formula, space group, functional, result
TaRh, P2_1/m, r2SCAN, unit cell volume 63.23 Å³; number of formula units Z 2
Ti3Fe2Ru4Si3, Imm2, SevenNet-l3i5 (machine-learned potential), cell volume 312.8 Å³; number of formula units Z 2
Ba2CuWO6, I4/mmm, PBEsol, unit cell volume (20 atoms) 266.6 Å³
InAlSb2, P-4m2, PBEsol, conventional cell volume 127.3 Å³; number of formula units Z 1
ScB7N8, Amm2, rev-vdW-DF2, cell volume V 291.1 Å³; number of atoms in the cell 32
MgBe3SiP4, P6_3mc, r2SCAN, cell volume (Z = 2) 280.3 Å³; volume per atom 15.57 Å³
Cu2AuIn, F-43m, PBEsol+D3(BJ), unit cell volume 236.3 Å³; number of formula units Z 4
NpSnBr5, P2_1/m, r²SCAN+rVV10, unit cell volume 453.7 Å³; number of atoms in the cell 14; volume per atom 32.41 Å³
TaTiSiGe, Pmm2, PBE, unit cell volume (Z = 2) 127.6 Å³
TiCl2Br2, P2/c, r²SCAN+D3(BJ), conventional cell volume 271.5 Å³; number of formula units Z 2; volume per atom 27.15 Å³
LiTiRhPb, F-43m, PBEsol+SOC, unit cell volume 251.2 Å³; number of formula units Z 4; volume per atom 15.70 Å³
AgVOF4, P21/c, r2SCAN, cell volume (28 atoms) 365.1 Å³
Cu3Ge2Ta2O12, Pn-3, r²SCAN+U, cell volume V (38 atoms) 395.2 Å³; volume per atom 10.40 Å³
CSi9, I-4, Tersoff (force field), volume of the conventional unit cell 348.1 Å³; number of formula units Z 2
CeSn7O16, P2_1/c, HSE06, conventional cell volume 595.2 Å³; number of atoms in the cell 48; volume per atom 12.40 Å³
PtGeSi, F-43m, r2SCAN, unit cell volume 202.6 Å³; number of formula units Z 4; volume per atom 16.88 Å³
TaSi4C5, R3m, PBEsol, cell volume V (hexagonal axes) 332.1 Å³; number of formula units Z 3
Y8C3, R-3m, r²SCAN+D4, cell volume V (hexagonal axes) 824.3 Å³; number of atoms in the cell 33
Y4BS3, Pm-3m, r2SCAN, unit-cell volume (Z = 1) 165.0 Å³
CrVSiN4, Imma, r2SCAN, conventional cell volume 258.2 Å³; number of atoms in the cell 28
Ir4CuAl3, Fmmm, HSE06, unit cell volume 421.9 Å³; number of formula units Z 4
NbMoAlC, P-3m1, r2SCAN, unit cell volume (8 atoms) 110.9 Å³; volume per atom 13.86 Å³
BaCaPb2O6, P4/mmm, LDA, cell volume V 146.5 Å³; number of atoms in the cell 10
Ta3Nb2Au, P4/mmm, PET-OMAD-S (machine-learned potential), volume of the conventional unit cell (6 atoms) 105.0 Å³
RbScS2, P6_3/mmc, r2SCAN, conventional cell volume 194.9 Å³; number of atoms in the cell 8; volume per atom 24.37 Å³
Pt3In2, P63/mmc, r2SCAN, conventional cell volume (20 atoms) 378.5 Å³; volume per atom 18.93 Å³
Ga2GeS, R-3m, PBEsol, volume of the unit cell (hexagonal axes) 216.0 Å³; number of atoms in the cell 12
ScInSSe, R3m, SevenNet-0 (machine-learned potential), "conventional cell volume (hexagonal axes, 12 atoms) 298.0 Å³"
Li2ZnCl4, Fd-3m, PBE, conventional cell volume (56 atoms) 1133 Å³
SnSiS4, P2, PBE, cell volume V 465.1 Å³; number of atoms in the cell 18; volume per atom 25.84 Å³
LiSH, Ama2, r2SCAN, cell volume 188.6 Å³; number of formula units Z 4
BaNiSn2Ge, I4mm, MACE-MPA-0 (machine-learned potential), unit cell volume (10 atoms) 245.8 Å³